r²SCAN gives Cr4HgCuS8 (F-43m) an energy above the convex hull of 22 meV atom⁻¹, a cohesive energy per atom of 3.85 eV atom⁻¹, a density of states at the Fermi level of 0.38 per eV per atom, a band-structure Sommerfeld coefficient γ_band of 12.6 mJ/(mol K²), a density ρ of 4.73 g/cc and a SOC-corrected formation energy of -0.855 eV atom⁻¹.

r2SCAN, quasi-harmonic to first order, at constant pressure, with the electrons' part, if any gives NiLaAsO6 (P-6c2) a r2SCAN-calculated heat capacity Cp at 300 K of 161.1 J/(mol K).